DFT results

Y11Mg9Zn4 (Cmmm) by r²SCAN -> average volume of yttrium atoms by Bader partitioning 21.8 Å3, average volume of magnesium atoms by Bader partitioning 25.7 Å3, average volume of zinc atoms by Bader partitioning 37.3 Å3
Ce2EuSi2S8 (Cc) by r²SCAN -> average volume of cerium atoms by Bader partitioning 20.9 Å3, average volume of europium atoms by Bader partitioning 21.1 Å3, average volume of silicon atoms by Bader partitioning 5.4 Å3, average volume of sulfur atoms by Bader partitioning 30.5 Å3
Sc2ZrRu3 (P-3m1) by r²SCAN -> average volume of scandium atoms by Bader partitioning 10.0 Å3, average volume of zirconium atoms by Bader partitioning 13.1 Å3, average volume of ruthenium atoms by Bader partitioning 22.1 Å3
Y3P2Te (P63/mmc) by r²SCAN+rVV10 -> average volume of yttrium atoms by Bader partitioning 15.6 Å3, average volume of phosphorus atoms by Bader partitioning 31.1 Å3, average volume of tellurium atoms by Bader partitioning 39.1 Å3
BaCuMgSe3 (Cmcm) by r²SCAN -> average volume of barium atoms by Bader partitioning 26.4 Å3, average volume of copper atoms by Bader partitioning 13.5 Å3, average volume of magnesium atoms by Bader partitioning 6.2 Å3, average volume of selenium atoms by Bader partitioning 33.2 Å3
Y2MgIr4Sn3 (P-4m2) by r²SCAN -> average volume of yttrium atoms by Bader partitioning 16.3 Å3, average volume of magnesium atoms by Bader partitioning 5.8 Å3, average volume of iridium atoms by Bader partitioning 26.9 Å3, average volume of tin atoms by Bader partitioning 19.7 Å3
SrGe7P12 (R-3) by r²SCAN -> average volume of strontium atoms by Bader partitioning 22.5 Å3, average volume of germanium atoms by Bader partitioning 16.5 Å3, average volume of phosphorus atoms by Bader partitioning 24.3 Å3
Cs2OsO5 (Fmm2) by r²SCAN+rVV10 -> average volume of cesium atoms by Bader partitioning 35.1 Å3, average volume of osmium atoms by Bader partitioning 10.8 Å3, average volume of oxygen atoms by Bader partitioning 17.3 Å3
ZrRh2In2 (P-3m1) by r²SCAN -> average volume of zirconium atoms by Bader partitioning 14.5 Å3, average volume of rhodium atoms by Bader partitioning 21.3 Å3, average volume of indium atoms by Bader partitioning 20.1 Å3
C14H4Cl2N2O6 (P21/c) by r²SCAN+rVV10 -> average volume of carbon atoms by Bader partitioning 9.5 Å3, average volume of hydrogen atoms by Bader partitioning 5.9 Å3, average volume of oxygen atoms by Bader partitioning 15.9 Å3, average volume of nitrogen atoms by Bader partitioning 6.2 Å3, average volume of chlorine atoms by Bader partitioning 27.9 Å3
InAlTe3 (P21/c) by r²SCAN+rVV10 -> average volume of indium atoms by Bader partitioning 22.4 Å3, average volume of aluminum atoms by Bader partitioning 8.6 Å3, average volume of tellurium atoms by Bader partitioning 46.1 Å3
C6H19N7O4 (P-1) by r²SCAN+rVV10 -> average volume of carbon atoms by Bader partitioning 6.3 Å3, average volume of hydrogen atoms by Bader partitioning 4.2 Å3, average volume of oxygen atoms by Bader partitioning 16.9 Å3, average volume of nitrogen atoms by Bader partitioning 16.5 Å3